Calculated properties

DFT-r2SCAN predicts that KZn(CO3)F (space group P-6c2) has a shear modulus μ of 22.9 GPa, a tensile modulus of 61.3 GPa, a ν of 0.34, a ρ of 3.36 g/cm3, a B of 62.1 GPa and a universal elastic anisotropy index of 0.46.
r²SCAN+rVV10 gives the PdCoO2(0001)/Al(111) interface a work of separation (WoS) of 6.11 J/m2, a closest atomic contact across the interface of 2.48 Å and a work function of PdCoO2 minus that of Al of 0.429 eV.
DFT-r2SCAN gives Mn3Pt (space group P63/mmc) an elastic modulus c11 of 221 GPa, an elastic modulus c12 of 84.3 GPa, an elastic modulus c13 of 55.6 GPa, an elastic modulus c33 of 251 GPa and an elastic modulus c44 of 52.3 GPa.
DFT-r2SCAN gives Ti3VN4 (space group Pm-3m) a mean linear expansion coefficient α at 1000 K of 9.0 ppm/K and a mean linear expansion coefficient α at 1300 K of 9.2 ppm/K.
HSE06 with spin–orbit coupling gives the Ge/GaP0.625As0.375 heterojunction (substrate: Ge(110)) a valence band offset (Ge relative to GaP0.625As0.375) of 0.757 eV, a calculated band gap Eg of Ge of 0.716 eV and a calculated band gap Eg of GaP0.625As0.375 of 1.69 eV.
r²SCAN, intrinsic part, bands filled at 300 K predicts that Ba2CaBi2 (space group Pnma) has a spin Hall conductivity (r2SCAN) of -6 ħ/e S/cm and a SHC for spin along the spin-current direction (r2SCAN) of 3 ħ/e S/cm.
DFT-r2SCAN predicts that Sc6SnAs2S3 (space group C2/m) has a number of electrons in occupied 3d states per Sc atom of 1.9, an occupied Sc 3d band center relative to the Fermi level of -3.12 eV, a number of electrons in occupied 5s states per Sn atom of 1.4, an occupied Sn 5s band center relative to the Fermi level of -7.72 eV, a number of electrons in occupied 5p states per Sn atom of 3.2 and an occupied Sn 5p band center relative to the Fermi level of -2.07 eV.
SevenNet-0 (machine-learned potential) gives MgZn2As2 (space group C2/m) a volume per atom of 19.7 A^3/atom.
HSE06 with spin–orbit coupling predicts that electron carriers in scheelite-type SrZnF4 has a max. power factor/τ (T = 300 K) of 3.1 ×10¹⁰ W/(m K² s), a max. power factor/τ (T = 600 K) of 8.6 ×10¹⁰ W/(m K² s) and a max. power factor/τ (T = 900 K) of 16 ×10¹⁰ W/(m K² s).
r²SCAN with HSE06 band edges predicts that hydrogen substituting for carbon in 3C-SiC (remark: further charges may be stable) has an unpaired electron count at charge +3 of 0.00, an unpaired electron count at charge +1 of 0.00 and an unpaired electron count at charge 0 of 1.
DFT-r2SCAN predicts that NiSeS (space group P213) has an elastic modulus c11 of 168 GPa, an elastic modulus c12 of 42.3 GPa and an elastic modulus c44 of 60.8 GPa.
r²SCAN+rVV10 predicts that AuBiSb2 (space group C2/m) has a hyperbolic spectral bandwidth Δ(ħω) of 0.00 eV and an interband ε2 averaged over 800–2500 nm of 69.